{"compound": "HfAg2Zn", "space_group": "Fm-3m", "method": "HISS", "lowest zone-centre optic mode frequency (negative when imaginary) [cm^-1]": 115.9}
{"compound": "Cu₃AsTe₄", "space_group": "I4̄2m, no. 121", "system": "+1% uniaxial strain along [100]", "method": "DFT (PBEsol)", "remark": "metallic, and in good metals electrons carry most of the heat; the lattice part leaves out scattering by electrons, so may be too high", "lowest zone-centre optic mode frequency (negative when imaginary) [cm^-1]": 53.16, "directionally averaged lattice thermal conductivity κL at 300 K [W m⁻¹ K⁻¹]": 5.914, "in-plane (⊥ c) lattice thermal conductivity at 300 K [W m⁻¹ K⁻¹]": 6.300, "κph ∥ c at 300 K [W m⁻¹ K⁻¹]": 5.143, "isotropic average of the lattice thermal conductivity tensor at 300 K in the absence of isotopic disorder [W m⁻¹ K⁻¹]": 6.013, "measured": "unstrained Cu3AsTe4 (phase not stated): thermal conductivity = 5.9 W/(m K) (300 K)"}
{"compound": "AuRb₂I", "space_group": "P4/mmm, no. 123", "method": "DFT (r2SCAN)", "lowest zone-centre optic mode frequency (negative when imaginary) [cm^-1]": 36.25}
{"compound": "Al₂Mn", "space_group": "P4/mmm, no. 123", "system": "on the lattice of MnGa2", "method": "DFT (PBEsol)", "lowest zone-centre optic mode frequency (negative when imaginary) [cm^-1]": 218.7}